Simulation summary

compound  case  theory  remark  result
2H-tungsten disulfide  Ti dopant on a W site  HSE  -  net spin magnetic moment ms at defect charge 0 0 Bohr magnetons; net spin magnetic moment ms at defect charge -1 1 Bohr magnetons; net spin magnetic moment ms at defect charge -2 0 Bohr magnetons
monoclinic hafnium oxide  defect pair of a Sn dopant on a Hf site and a Ta dopant on a Hf site  HSE  some electrons of Sn_Hf–Ta_Hf(-2) may be the host's own  net spin magnetic moment ms at defect charge -2 1 Bohr magnetons